Simulation summary

compound, space group, theory, result
Na2NiAlO4, No. 10, r2SCAN+U, energy above hull 25 meV/atom; density 4.22 g/cm³
SrPd2S3, No. 92, r²SCAN, mean Bader basin volume (Sr) 21.4 Å³; mean Bader basin volume (Pd) 20.4 Å³; mean Bader basin volume (S) 25.4 Å³